Simulation summary

DFT-r2SCAN run on Y4GaGe3 (Pmm2, no. 25) finished: wavelength (dip in reflectance) = 740 nm, reflectance (dip in reflectance) = 37 %
DFT-r2SCAN run on CrB-type YbSi (Cmcm, no. 63) finished: bulk modulus = 68 GPa
DFT-HSE06 run on Ti4Pt4GeSi3 (I-42m, no. 121) finished: calculated band gap = 1.7 eV
MACE-MPA-0 (machine-learned potential) run on Rb2TlBr3 (Immm, no. 71) finished: bulk modulus = 13 GPa
DFT-r2SCAN run on Cs3RuF7 (P4/mbm, no. 127) finished: other spins edge below the valence band top = 0.71 eV, other spins edge above the conduction band bottom = 1.97 eV
r2SCAN+rVV10 run on CuAl2(101) grown on NaRhO2(10-14) (remark: this method failed a lab check: work of separation) finished: work of separation = 2.46 J/m²
DFT-PBEsol run on CaCu4Sb2 (R-3m, no. 166) finished: lowest optical phonon at the zone centre (negative if imaginary) = 29.28 cm⁻¹
DFT-r2SCAN run on Dy4B6O15 (C2/c) finished: bulk modulus = 172 GPa
DFT-r2SCAN run on PrOs2Si2 (I4/mmm, no. 139) finished: elastic constant (C11) = 290 GPa, elastic constant (C12) = 97.0 GPa, elastic constant (C13) = 97.0 GPa, elastic constant (C33) = 208 GPa, elastic constant (C44) = 96.0 GPa, elastic constant (C66) = 118 GPa
r2SCAN+rVV10 run on Cs3SnPSe7 (P-1) finished: elastic constant (C24) = -1.7 GPa, elastic constant (C25) = 0.9 GPa, elastic constant (C26) = -3.0 GPa, elastic constant (C34) = -3.5 GPa, elastic constant (C35) = 0.1 GPa, elastic constant (C36) = -1.0 GPa
r2SCAN+rVV10 with HSE06 band edges run on HfO2(010) (Pbca)/TeO3(01-12) stack finished: valence offset (film less substrate) = 1.16 eV, conduction offset (film less substrate) = 4.03 eV
SevenNet-0 (machine-learned potential) run on Mg6TiO8 (Fm-3m, no. 225) finished: lowest optical phonon at the zone centre (negative if imaginary) = 159.3 cm⁻¹
r2SCAN+rVV10 run on Cd3ZnSe4 (P-43m, no. 215), neutral vacant selenium site, at the Se-rich extreme finished: unrelaxed formation energy = 3.99 eV, change of net moment = 0.0 μB
DFT-HSE06 run on Mg2Pt5Ge (Pbam, no. 55) finished: calculated band gap with spin-orbit coupling = 0.00 eV
DFT-r2SCAN run on Ti5MoCu2 (100) surface (I4/mmm, no. 139), t_film = 8.9 Å finished: work function = 4.2 eV
r2SCAN+rVV10 run on Ti3AlN(111) grown on Sr3V2O8(0001) finished: shortest distance across = 1.92 Å, interface dipole = 3.85 eV